Calculated properties

## BiZn2O6P (Pnma, No. 62)
r2SCAN results
electron–LO-phonon coupling constant αe: 3.53
e⁻ polaron binding energy: 186 meV
polaronic electron mass: 3.0 mₑ
hole Fröhlich coupling constant: 4.32
hole-polaron binding energy Eb: 230 meV
mean energy of the longitudinal polar phonons: 50 meV

## BaAgLiF6 (P312, No. 149)
r2SCAN results
E above hull: 50 meV atom⁻¹
cohesion energy: 3.93 eV atom⁻¹
density: 4.30 g/cm^3

## Al5CuTe8 (P-42m, No. 111)
strained cells' levels (r2SCAN, without spin-orbit coupling) results
deformation potential E_def of the valence band: 1.6 eV

## HfHgTl2Cl6 (R3, No. 146)
r2SCAN+rVV10 results
EFG asymmetry parameter η at the Hf site: 0.00

## Ti3SiN4 (Pm-3m, No. 221)
HSE06 results
remark: the magnetic order is undecided
net spin moment: 0.00 μ_B/atom

## V2Ba2RbF11 (I4/mmm, No. 139)
r2SCAN+U results
density-of-states mass of conduction electrons: 15 mₑ
Nc at 300 K: 1.5e+21 cm^-3
energy separation to the next conduction band of the same spin: 1.23 eV
valence band DOS mass: 49 mₑ
300 K effective density of valence-band states NV: 8.7e+21 cm^-3
valence-band separation Ev1 − Ev2 within the VBM spin channel: 0.00 eV

## FrZnI3 (Cmc21), at 300 K
r2SCAN+rVV10 results
lattice thermal conductivity (κl) along [100]: 0.28 W/m-K
phonon thermal conductivity along b: 0.14 W/m-K
lattice thermal conductivity along the c axis: 0.29 W/m-K

## Mg2Sn2PbTe5 (I4mm, No. 107), +1% uniaxial strain along [110]
M06-SX results
theoretical minimum vertical band gap: 1.011 eV

## Si0.3125Ge0.5625Sn0.125/Si0.4375Ge0.5625 on Si0.625Ge0.375(001)
HSE06 + SOC results
conduction band step from Si0.3125Ge0.5625Sn0.125 to Si0.4375Ge0.5625: 0.0223 eV
valence band step from Si0.4375Ge0.5625 to Si0.3125Ge0.5625Sn0.125: 0.400 eV
theoretical energy gap of Si0.3125Ge0.5625Sn0.125: 0.493 eV
theoretical energy gap of Si0.4375Ge0.5625: 0.916 eV

## Ag3Pd2 (P4/mmm, No. 123)
r2SCAN results
product of resistivity and electron mean free path along the least favourable axis: 15.9 ×10⁻¹⁶ Ω m²

## AlGaAg (C2/m, No. 12)
r2SCAN results
R at λ = 450 nm: 77 %
R at λ = 550 nm: 73 %
R at λ = 633 nm: 73 %
R at λ = 650 nm: 73 %

## C8H19AlCl2N2 (P21)
r2SCAN+rVV10 results
C44: 8.2 GPa
C55: 4.0 GPa
C66: 3.9 GPa
C15: -0.8 GPa
C25: -0.9 GPa
C35: -0.2 GPa